Calculated properties

- molybdenum osmium silicide MoOs3Si2 (P4/mmm): DFT-r2SCAN total magnetic moment per formula unit 0.00 μB
- sodium gadolinium selenide NaGdSe2 (R-3m): BLYP+U (remark: other calculations of this phase find no net moment) magnetic moment per formula unit 7.0 μB
- intermetallic La2Co5NiCu4 (Cmmm): DFT-HSE06 (remark: another spin order may be lower) net magnetic moment 8.28 μB/formula unit
- SrPt3Sb (P4mm): DFT-PBE total spin moment 0.00 μB/formula unit